DFT results

FeBC in P6₃mc
functional: PET-OMat-S (machine-learned potential)
unit cell volume (6 atoms): 46.65 Å³

SeS₂ (selenium disulfide) in P1
functional: SCAN+rVV10
conventional cell volume (Z = 2): 163.9 Å³
volume per atom: 27.32 Å³

AgYSTe in Pmm2
functional: DFT (PBEsol)
unit cell volume: 97.67 Å³
number of atoms in the cell: 4

CsIF6 in R-3
functional: DFT-LDA
unit cell volume (hexagonal axes): 402.4 Å³
number of atoms in the cell: 24